Within r2SCAN+D3(BJ)-ATM, C7H6FN3O4S2 in P1, No. 1 (remark: doubtful) is found to have a hole conductivity effective mass (directional harmonic mean) of 5.285 mₑ.
Nb2LiNaS4 in P-3m1, No. 164 was studied in GGA-PBEsol, where its hole conductivity effective mass (directional harmonic mean) equals 0.610 mₑ, its Hill shear modulus equals 57.64 GPa, its Hill Young's modulus EH equals 141.5 GPa, its elastic stiffness constant C11 equals 188.6 GPa and its elastic stiffness constant C12 equals 53.26 GPa.
YTiNO2 in I212121 was studied in GGA-PBEsol, where its hole conductivity effective mass (directional harmonic mean) equals 0.853 mₑ, its Hill shear modulus equals 99.40 GPa, its Hill Young's modulus EH equals 256.0 GPa, its Voigt-Reuss-Hill Poisson ratio ν_VRH equals 0.288 and its vL (polycrystal) equals 7.888 km/s.
Within PBEsol+SOC, CrAlF6 in R-3 (remark: doubtful) is found to have a hole conductivity effective mass (directional harmonic mean) of 5.325 mₑ.
Al3InAsSb3 in R3m, No. 160 was studied in mBEEF, where its hole conductivity effective mass (directional harmonic mean) equals 0.186 mₑ.
Na2TlPS4 in I-42m was studied in r²SCAN (remark: doubtful), where its hole conductivity effective mass (directional harmonic mean) equals 0.780 mₑ.
BiInTe2 in R3m, No. 160 was studied in vdW-DF2 (remark: doubtful), where its hole conductivity effective mass (directional harmonic mean) equals 0.394 mₑ.
ZnGeWO6 in P-31c, No. 163 was studied in mTASK, where its hole conductivity effective mass (directional harmonic mean) equals 1.607 mₑ.
Within MS1, Al3In3Sb2As4 in P3m1, No. 156 is found to have a hole conductivity effective mass (directional harmonic mean) of 0.139 mₑ and a median energy of optical transitions of 3.901 eV.
Sr3SbBr3 in Pm-3m was studied in GGA-PBEsol, where its hole conductivity effective mass (directional harmonic mean) equals 0.299 mₑ, its Hill shear modulus equals 17.45 GPa, its Hill Young's modulus EH equals 43.50 GPa, its elastic stiffness constant C11 equals 71.55 GPa and its elastic stiffness constant C12 equals 7.13 GPa.
Al4In3SbAs6 in Cm, No. 8 was studied in GGA-PBEsol, where its hole conductivity effective mass (directional harmonic mean) equals 0.294 mₑ, its Hill shear modulus equals 31.72 GPa, its Hill Young's modulus EH equals 81.19 GPa, its maximum zone-centre phonon frequency ω_max of the modelled cell equals 351.1 cm-1, its Voigt-Reuss-Hill Poisson ratio ν_VRH equals 0.280 and its empirically estimated Vickers hardness equals 4.789 GPa.
C8H12S4 in P-1, No. 2 (pressure: 3 GPa) was studied in DFT-LDA, where its hole conductivity effective mass (directional harmonic mean) equals 2.302 mₑ.
Within r²SCAN, Y4GaN5 in C2/m is found to have a hole conductivity effective mass (directional harmonic mean) of 0.494 mₑ.
AgK4RbAs2 in R-3m, No. 166 was studied in GGA-PBEsol (remark: doubtful), where its hole conductivity effective mass (directional harmonic mean) equals 0.928 mₑ.
Within mTASK, Sr2Cs2PAs in P4mm, No. 99 is found to have a hole conductivity effective mass (directional harmonic mean) of 1.248 mₑ.
Within r²SCAN, Zn4SeTe3 in Pmm2, No. 25 (remark: doubtful) is found to have a hole conductivity effective mass (directional harmonic mean) of 0.251 mₑ.
TlRbI2O6 in Pm, No. 6 was studied in BLYP, where its hole conductivity effective mass (directional harmonic mean) equals 0.986 mₑ.
Sn2Pb2Se3Te in Cm, No. 8 was studied in vdW-DF2, where its hole conductivity effective mass (directional harmonic mean) equals 0.253 mₑ.
Cs3ClBr2 in P-3m1, No. 164 was studied in GGA-PBEsol (remark: doubtful), where its hole conductivity effective mass (directional harmonic mean) equals 1.866 mₑ.
Within HLE16, AlFrPo2 in C2/c, No. 15 is found to have a hole conductivity effective mass (directional harmonic mean) of 1.309 mₑ.
bromoform (CHBr3) in P6_3, No. 173 was studied in GLLB-SC (remark: doubtful), where its hole conductivity effective mass (directional harmonic mean) equals 4.474 mₑ.
ThCdRb2Se4 in P2/m, No. 10 was studied in r²SCAN, where its hole conductivity effective mass (directional harmonic mean) equals 0.703 mₑ.
CaPb2I6 in C2/m was studied in r2SCAN+rVV10, where its hole conductivity effective mass (directional harmonic mean) equals 0.772 mₑ.
Within rev-vdW-DF2, C3S2 in Cmce is found to have a hole conductivity effective mass (directional harmonic mean) of 0.811 mₑ.
Mo2S2SeTe in P3m1 (-3% biaxial strain in the (0001) plane) was studied in r2SCAN+D3(BJ), where its hole conductivity effective mass (directional harmonic mean) equals 1.452 mₑ, its energy difference ΔE with respect to the unstrained lattice equals 29.02 meV/atom and its avg. in-plane stress (+ = tension) equals -7.938 GPa.
AsPN2F4 in Cm, No. 8 was studied in rVV10 (remark: doubtful), where its hole conductivity effective mass (directional harmonic mean) equals 3.089 mₑ.
Sc2SnSiO7 in Cm was studied in HLE16 (remark: doubtful), where its hole conductivity effective mass (directional harmonic mean) equals 4.367 mₑ.
Within r²SCAN, HgPb3Te4 in P1, No. 1 (remark: doubtful) is found to have a hole conductivity effective mass (directional harmonic mean) of 0.190 mₑ.
Within GGA-PBEsol, ZrCuPO5 in C2/c, No. 15 (remark: doubtful) is found to have a hole conductivity effective mass (directional harmonic mean) of 5.122 mₑ.
An atomically thin sheet of SnTeS4 in C2/m, No. 12 (3-layer) was studied in r2SCAN+D3(BJ)-ATM+SOC, where its hole conductivity effective mass (directional harmonic mean) equals 0.504 mₑ.
When AlSb (F-43m) is measured, the hole mass is 0.4 m_e (mean value). Within r²SCAN, AlSb in P42/mnm is found to have a hole conductivity effective mass (directional harmonic mean) of 0.330 mₑ.
Within DFT-LDA, LuSbO4 in Cmmm, No. 65 is found to have a hole conductivity effective mass (directional harmonic mean) of 1.142 mₑ, a Hill shear modulus of 88.92 GPa, a Hill Young's modulus EH of 231.2 GPa, a Voigt-Reuss-Hill Poisson ratio ν_VRH of 0.300 and a vL (polycrystal) of 6.218 km/s.